First-principles data

KBiO2 [R-3m] by BLYP => cell volume (hexagonal axes) 223.5 Å³, number of formula units Z 3, volume per atom 18.62 Å³
Lu$_4$Co$_2$NiZn [R$\bar{3}$m] by SevenNet-l3i5 (machine-learned potential) => unit cell volume (hexagonal axes) 440.7 Å³, number of formula units Z 3, volume per atom 18.36 Å³
K$_2$PdC$_2$ [P$\bar{3}$m1] by PBEsol => unit cell volume (5 atoms) 117.3 Å³
LaCuN [P4/nmm] by optPBE-vdW => cell volume 104.2 Å³, number of formula units Z 2, volume per atom 17.37 Å³
rock-salt LaP [Fm-3m] by PBEsol => unit cell volume 214.0 Å³, number of atoms in the cell 8
ordered Sn$_{0.25}$Si$_{0.25}$Ge$_{0.5}$ [Cm] by LDA => unit cell volume (8 atoms) 190.2 Å³
Zn3SbI3 [Pm] by r²SCAN+rVV10 => unit cell volume 232.1 Å³, number of formula units Z 1
NbWCu₂Rh₂ [#44] by SevenNet-l3i5 (machine-learned potential) => conventional cell volume 173.9 Å³, number of atoms in the cell 12
NaIn$_3$P$_2$Te$_2$ [P$\bar{4}$m2] by PBEsol => unit cell volume (Z = 1) 246.1 Å³
TiIr$_2$Ga [I4/mmm] by MS1 => cell volume 113.2 Å³, number of atoms in the cell 8, volume per atom 14.15 Å³
DyHO$_2$ [P2$_1$/m] by PBEsol => volume of the unit cell 86.58 Å³, number of atoms in the cell 8, volume per atom 10.82 Å³
LuNi$_3$Cu$_2$ [P6/mmm] by MACE-MPA-0 (machine-learned potential) => unit-cell volume (Z = 1) 82.81 Å³